{"formula": "SrAg2PbCl6", "sg": "R-3", "xc": "GGA-PBEsol", "bulk modulus B [GPa]": 25}